Within HSE06, Al1 Ni1 Ti6 [Pm-3] (-0.5% (001) biaxial strain) is found to have a mean density of states in a window of roughly ±0.2 eV centred on E_F of 0.770 states/eV per atom, a strain energy E_s of 0.503 meV per atom and a ⟨σ_∥⟩ (tension positive) of -1.073 GPa.

Within rVV10, Nb1 S2 Se2 V1 [P-3m1] is found to have a mean density of states in a window of roughly ±0.2 eV centred on E_F of 0.603 states/eV per atom, a spin polarization around the Fermi energy of 4.10 %, a max. atomic spin moment m_s of 0.818 Bohr magnetons, a magnetocrystalline anisotropy energy per unit volume (positive values favor an easy axis) of -0.341 MJ/m³, an orbital moment of the most magnetic element of -0.010 Bohr magnetons and an arithmetic mean of the Voigt and Reuss shear moduli of 26.69 GPa.

Within r²SCAN, Li1 Mn1 Sb1 [P4/nmm] (remark: not the ground state) is found to have a mean density of states in a window of roughly ±0.2 eV centred on E_F of 0.266 states/eV per atom, a spin polarization around the Fermi energy of -53.81 % and a max. atomic spin moment m_s of 4.563 Bohr magnetons.

MnPtSi2 [P21] was studied in r²SCAN, where its mean density of states in a window of roughly ±0.2 eV centred on E_F equals 0.317 states/eV per atom, its spin polarization around the Fermi energy equals 16.52 % and its max. atomic spin moment m_s equals 1.660 Bohr magnetons.

Within vdW-DF2, MnFe2Pt2Pd5 [P4mm] is found to have a mean density of states in a window of roughly ±0.2 eV centred on E_F of 0.938 states/eV per atom, a spin polarization around the Fermi energy of -35.73 % and a max. atomic spin moment m_s of 3.876 Bohr magnetons.

Within r²SCAN, Al1 Co1 Ge1 [P4/nmm] is found to have a mean density of states in a window of roughly ±0.2 eV centred on E_F of 0.327 states/eV per atom, a spin polarization around the Fermi energy of 19.44 % and a max. atomic spin moment m_s of 0.665 Bohr magnetons.

Within HSE06, the (110) face of Nb1 Sc2 Zn1 [P4/mmm] (film 4.3 angstroms in thickness) is found to have a mean density of states in a window of roughly ±0.2 eV centred on E_F of 0.640 states/eV per atom.

Within mBEEF, P1 Se2 Te1 Y4 [P2/m] is found to have a mean density of states in a window of roughly ±0.2 eV centred on E_F of 0.369 states/eV per atom.